Computed values

When Zn on Ga's site in AgZn2GaSe4 in I-42m is calculated with DD-RSH-CAM (remark: further charges may be stable), the (−/+) charge transition level above the VBM is 0.34 eV and the (−/+) charge transition level below the CBM is 2.04 eV.